[r2SCAN] zinc-blende CdS [F-43m], interstitial Al (remark: with the framework broken): binding energy of one added Al atom = -3.05 eV